{"compound": "CrTiCl3F3", "space_group": "C2/c", "method": "r2SCAN+U", "volume of the conventional unit cell (32 atoms) [Å³]": 700.2}
{"compound": "Mn5S6", "space_group": "C2/m", "method": "r2SCAN", "volume of the unit cell [Å³]": 390.7, "number of formula units Z": 2}
{"compound": "Co2GeS2Se", "space_group": "P21", "method": "PBEsol", "cell volume V [Å³]": 167.8, "number of atoms in the cell": 12}
{"compound": "Ti2WMoC4", "space_group": "C2/m", "method": "HSE06", "volume of the unit cell [Å³]": 159.9, "number of formula units Z": 2, "volume per atom [Å³]": 9.996}